According to r²SCAN, hexagonal CaCu2Ge in No. 194 has an energy above hull of 82 meV/atom, a cohesive energy of 3.74 eV/atom, a states at Fermi level of 0.31 per eV per atom, an unenhanced Sommerfeld coefficient of 2.88 mJ/(mol K²) and a density of 5.41 g/cm³. At the r²SCAN level, monoclinic AgN2O6Rb in No. 14 shows an isochoric heat capacity (50 K) of 72 J/(mol K), an isochoric heat capacity (100 K) of 118 J/(mol K), an isochoric heat capacity (200 K) of 147 J/(mol K), an isochoric heat capacity (298 K) of 168 J/(mol K), an isochoric heat capacity (600 K) of 211 J/(mol K) and an isochoric heat capacity (1000 K) of 232 J/(mol K). At the r²SCAN level, cubic MgRhRuSi in No. 216 shows an energy above hull of 16 meV/atom, a cohesive energy of 5.16 eV/atom, a states at Fermi level of 0.26 per eV per atom, an unenhanced Sommerfeld coefficient of 2.44 mJ/(mol K²) and a density of 8.12 g/cm³. According to r²SCAN, orthorhombic B4Ru5Sc2 in No. 55 has an energy above hull of 0.0 meV/atom, a cohesive energy of 6.53 eV/atom, a states at Fermi level of 0.25 per eV per atom, an unenhanced Sommerfeld coefficient of 6.4 mJ/(mol K²) and a density of 8.36 g/cm³.